* LaPt₂Ag₂ (I4/mmm): r²SCAN unit-cell volume (Z = 2) 208.5 Å³
* CaYCrO₄ (Pc): r²SCAN+U unit-cell volume 171.2 Å³, number of formula units Z 2, volume per atom 12.23 Å³